With r2SCAN, we obtain for CoPdZn2 [P4/mmm] a magnetization M of 0.00 Bohr magnetons per atom.

Calculations on Ba4ZnCuO6 [C2/m] with LMBJ yield a magnetization M of 0.08 Bohr magnetons per atom.

Calculations on GdAsTe [Pnma] with r2SCAN+rVV10 yield a magnetization M of 0.00 Bohr magnetons per atom.

Calculations on GdTi2Mn3 [P4/mmm] with r2SCAN+SOC (remark: not the ground state; doubtful) yield a magnetization M of 2.07 Bohr magnetons per atom.

With r2SCAN, we obtain for MnCu2Al Heusler alloy [Fm-3m] a magnetization M of 0.94 Bohr magnetons per atom. As measured, it has a saturation moment per atom of 0.9 μB.

With r2SCAN+U, we obtain for Cd2FeNpO6 [P-1] a magnetization M of 0.50 Bohr magnetons per atom.

With r2SCAN, we obtain for MgS [F-43m] a magnetization M of 0.00 Bohr magnetons per atom.

With r2SCAN+U, we obtain for BaNiPuO6 [P21/c] a magnetization M of 0.11 Bohr magnetons per atom.

With r2SCAN+rVV10, we obtain for Cs2Cd3Te4 [P2/c] a magnetization M of 0.00 Bohr magnetons per atom.

With vdW-DF-cx, we obtain for CdCrSi4O10 [P4/ncc] (on the lattice of MgCrSi4O10) a magnetization M of 0.25 Bohr magnetons per atom.

With r2SCAN, we obtain for Co3Pd [P-6m2] a magnetization M of 1.45 Bohr magnetons per atom.

With r2SCAN, we obtain for Gd2CI [P63/mmc] a magnetization M of 3.69 Bohr magnetons per atom.

With r2SCAN, we obtain for TlNpWO6 [C2/m] a magnetization M of 0.22 Bohr magnetons per atom.

With r2SCAN, we obtain for Na3ZrV2Se6 [C2/m] a magnetization M of 0.00 Bohr magnetons per atom.

With r2SCAN, we obtain for Co21PdAl17Te2 [R3m] (remark: the magnetic order is undecided) a magnetization M of 0.26 Bohr magnetons per atom.

With r2SCAN+rVV10, we obtain for C10H18Cu2N4O10 [P-1] a magnetization M of 0.02 Bohr magnetons per atom.